crystal, space group, theory, result
Rb2SrCaBr6, P21/c, r²SCAN+rVV10, electron effective mass along b 0.35 m_0; effective mass of electrons in the plane perpendicular to that direction 0.37 m_0
Li4MgGe2S7, Cc, DFT (r2SCAN), effective mass mn* for electrons 16° away from the a axis 1.2 m_0; electron effective mass along b 1.8 m_0; conduction-band effective mass at 16° from the normal to the (001) plane 2.6 m_0
Ba2U2O7, Imma, r²SCAN+U, electron effective mass along a 1.1 m_0; electron effective mass along b 9.0 m_0; electron mass parallel to the c-axis 16 m_0
Li4HfTiO6, C2, DFT (r2SCAN), mn* at 15° to the bc-plane normal 2.3 m_0; electron effective mass along b 2.5 m_0; me* (15° from [001]) 3.4 m_0
KHF, C2/m, r²SCAN+rVV10, me* (5° from [001]) 0.89 m_0; electron effective mass along b 1.3 m_0; mn* at 5° to the bc-plane normal 2.5 m_0
Na2HPO4·H2O, P-1, DFT (r2SCAN), conduction-band effective mass at 18° from the normal to the (001) plane 0.50 m_0; electron effective mass at 21° from the b axis 0.51 m_0; effective mass mn* for electrons 26° away from the a axis 0.52 m_0
MgAl2Te4, I-42m, r²SCAN+rVV10, in-plane (ab) electron effective mass 0.41 m_0; electron mass parallel to the c-axis 0.34 m_0
Na3LiTh2S6, C2/m, DFT (r2SCAN), conduction-band effective mass along the [101] axis 0.80 m_0; electron effective mass along b 0.93 m_0; conduction-band effective mass along the [10−1] axis 1.4 m_0
MnTc2O8, C2/m, r²SCAN+rVV10, electron effective mass along b 1.2 m_0; effective mass mn* for electrons 8° away from the a axis 1.5 m_0; conduction-band effective mass at 8° from the normal to the (001) plane 4.0 m_0
Cd2Sn3O8, C2/m, DFT (r2SCAN), mn* at 11° to the bc-plane normal 0.27 m_0; effective mass of electrons in the plane perpendicular to that direction 0.24 m_0
CaNbSbO6, P-31c, DFT (r2SCAN), in-plane (ab) electron effective mass 0.70 m_0; electron mass parallel to the c-axis 7.1 m_0
Zn3MoN4, Pmn2_1, DFT (r2SCAN), electron mass parallel to the c-axis 1.4 m_0; electron effective mass along a 2.4 m_0; electron effective mass along b 2.7 m_0